[r2SCAN's bands fitted to HSE06's (with spin-orbit coupling)] YSc₂Au₃Sb₄ [I4̄2d], temperature: 600, bands: hse06, carriers: holes, doping: 19: SOC-included HSE06 gap of the input bands = 0.74 eV
[DFT (PBEsol)] Hf₃O [P3̄1m]: D_calc = 13.61 g/cm³, energy above the lowest-energy combination of other phases = 26 meV/atom, density of states at the Fermi energy = 0.57 per eV per atom
[r2SCAN + spin-orbit coupling] Ag₈GeTe₆ [Pmn2₁]: r2SCAN-calculated gap including spin-orbit effects = 0.29 eV; vs experiment: Ag8GeTe6 (F-43m): optical gap = 0.43 eV (293 K, absorption edge)
[DFT (r2SCAN)] KCu2NbS4 [Ama2], (010) surface: E_vac − E_VBM = 4.8 eV
[DFT (r2SCAN)] Ta₄Zn₅ [I4/mmm]: imaginary part of the dielectric constant due to interband transitions at 0.5 eV = 27, imaginary part of the dielectric constant due to interband transitions at 0.75 eV = 20, imaginary part of the dielectric constant due to interband transitions at 1 eV = 27, imaginary part of the dielectric constant due to interband transitions at 1.25 eV = 26, imaginary part of the dielectric constant due to interband transitions at 1.5 eV = 23, imaginary part of the dielectric constant due to interband transitions at 2 eV = 18
[r2SCAN with HSE06 band edges] Mg₂(SeO₃)F₂ [Pnma], S on the F site (S_F): (3+/2+) thermodynamic transition level above the valence band edge = 0.88 eV, (3+/2+) thermodynamic transition level below the conduction band edge = 5.93 eV, (2+/+) thermodynamic transition level above the valence band edge = 1.37 eV, (2+/+) thermodynamic transition level below the conduction band edge = 5.44 eV, (0/-) thermodynamic transition level above the valence band edge = 3.74 eV, (0/-) thermodynamic transition level below the conduction band edge = 3.06 eV
[Boltzmann equation in PET-OMat, on a structure that the potential relaxed and DFT didn't] BaSn₂ [P3̄m1], temperature: 300 (remark: without scattering by electrons; metallic, and in good metals electrons carry most of the heat; the lattice part leaves out scattering by electrons, so may be too high): orientationally averaged κph at T = 300 K from the BTE with MLIP force constants = 4.56 W m-1 K-1, κL along the highest-κL direction (BTE, MLIP, 300 K) = 5.02 W m-1 K-1, κL along the lowest-κ direction at 300 K (MLIP, BTE) = 3.65 W m-1 K-1, max-to-min anisotropy ratio of the phonon thermal conductivity at 300 K from BTE calculations with a machine-learned force field = 1.38, average lattice thermal conductivity without isotope scattering at 300 K from the Boltzmann transport equation with a machine-learned interatomic potential = 4.61 W m-1 K-1, a-axis lattice thermal conductivity at 300 K (BTE, machine-learned potential) = 5.02 W m-1 K-1
[DFT (r2SCAN)] K3NaW2O8 [C2/c]: number of 3p electrons per potassium atom in filled states = 6.0, mean energy of the filled potassium 3p states measured from the valence band edge = -10.91 eV, number of 5d electrons per tungsten atom in filled states = 3.2, mean energy of the filled tungsten 5d states measured from the valence band edge = -2.97 eV, number of 2p electrons per oxygen atom in filled states = 4.9, mean energy of the filled oxygen 2p states measured from the valence band edge = -1.41 eV
[DFT (r2SCAN)] MnCo₄Sn₆ [Cm]: D_calc = 8.31 g/cm³
[DFT (r2SCAN)] CsGaSe₂-mC16 [C2/c], at the lattice parameters of CsAlSe₂: lowest optical phonon frequency at Γ (imaginary shown as negative) = 29.92 cm-1, average electronic part of the relative permittivity = 3.973, mean long-wavelength refractive index = 1.993
[DFT (r2SCAN)] SbNO [P3₂]: lowest optical phonon frequency at Γ (imaginary shown as negative) = 111.2 cm-1, average electronic part of the relative permittivity = 4.614, mean long-wavelength refractive index = 2.148
[hybrid DFT (HSE06)] Cs₃K₂YF₉ [P3̄m1]: calculated band gap in one spin channel = 8.61 eV
[DFT (r2SCAN)] GaAlSn [P2₁/m]: Ga 4s PDOS at EF (states/eV/Ga atom) = 0.087, Ga 4p PDOS at EF (states/eV/Ga atom) = 0.28, Al 3p PDOS at EF (states/eV/Al atom) = 0.25, Sn 5s PDOS at EF (states/eV/Sn atom) = 0.066, Sn 5p PDOS at EF (states/eV/Sn atom) = 0.40
[DFT (r2SCAN)] Mo3RhB3 [Cmcm]: shear modulus μ = 179 GPa, modulus of elasticity = 451 GPa, Poisson's ratio ν = 0.26, D_calc = 9.22 g/cm³, K = 313 GPa, elastic anisotropy index Aᵁ = 0.17
[r2SCAN+rVV10] SrPdSb [P6̄m2]: reflectivity at 450 nm = 51 %, reflectivity at 550 nm = 40 %, reflectivity at 633 nm = 34 %, reflectivity at 650 nm = 32 %
[r2SCAN+U] CsVOF₃ [Pbam], T = 300 K: median group velocity vg of the heat carriers = 1.9 km s⁻¹
[DFT (r2SCAN)] NbMn₁₂ [I4̄m2]: enthalpy of formation = 0.1 eV/atom
[hybrid DFT (HSE06)] PON [Cc]: calculated smallest direct gap = 7.28 eV, calculated E_gap with SO coupling = 6.71 eV
[DFT (r2SCAN)] Sr₃La₃Zn₂RuO₁₂ [Cm]: m*_DOS (electrons) = 8.1 m0, effective density of states for electrons at T = 300 K = 5.8e+20 per cm³, gap to the next-higher conduction band in the same spin channel = 0.02 eV, valence-band hole effective mass = 0.82 m0, effective hole mass for density of states calculations = 1.9 m0, effective density of states in the valence band at 300 K = 6.4e+19 per cm³
[r2SCAN+rVV10] RbCuPaSe₃ [Cmcm]: avg. Bader vol. (Rb) = 27.5 Å^3, avg. Bader vol. (Cu) = 14.8 Å^3, avg. Bader vol. (Pa) = 20.9 Å^3, avg. Bader vol. (Se) = 34.4 Å^3
[DFT (r2SCAN)] Ba2Nb2O7 [C2/m], at 300 K: lattice thermal conductivity (kL) = 2.0 W m-1 K-1, κL (isotopically pure) = 2.0 W m-1 K-1, lattice thermal conductivity including grain-boundary scattering (100 nm grains) = 1.7 W m-1 K-1, phononic thermal diffusivity = 1.2 mm²/s, isochoric volumetric heat capacity = 1.62 MJ/(m³ K), anharmonic phonon line width in % of frequency (heat-capacity-weighted average) = 5.1
[r2SCAN+rVV10 shifted to the HSE06 gap] Ba₂GaTiTe₅ [Cmc2₁]: calculated offset of the absorption onset above the band gap = 0.06 eV, E_onset (direct absorption, α = 10/μm) = 1.91 eV, α at 589 nm (direct transitions only) = 13 per μm, ideal solar cell efficiency for a 0.5 μm thick absorber with direct absorption only = 30.7 %
[DFT (r2SCAN)] SnGe7Te8 [R3m], Te 3d core level, reference: NiTe2, in space group 164: BE relative to the VBM = 572.91 eV, ΔBE = 0.29 eV, initial-state CLS = -0.13 eV, final-state contribution to the core-level shift = 0.43 eV
[DFT (r2SCAN)] polar orthorhombic hafnia, migration of the B interstitial, 1- charge state (remark: this method missed its lab check): Em along [1 0 0] = 1.21 eV